Simulation summary

B4C (Cm), electrons | PBEsol on HSE06 bands (remark: Along at least one direction, the mobility isn't converged; The power factor isn't converged with the carriers' mesh of wavevectors) | 300 K effective density of states of the band 5.0 ×10¹⁹ per cm³ | modelled thermopower at room temperature for a carrier density of 1 × 10¹⁸ cm⁻³ -530 uV/K | PF_max (model, 300 K) 97 μW/(cm K²) | electronic dielectric constant 6.40 | static dielectric constant 7.6 | energy of the highest-frequency phonon mode 206 meV